DFT results

Calculations on Co5MnGe3 (10-10) (space group P63/mcm) with RPBE yield an E_ads(C) from RPBE of 2.26 eV.